Simulation summary

With GGA-PBEsol, we obtain for tetragonal K2Mg2SbBi (P4mm) (remark: doubtful) a relative permittivity εr (electronic contribution, averaged over directions) of 9.125 and a n_avg (long-wavelength limit, mean over directions) of 3.021.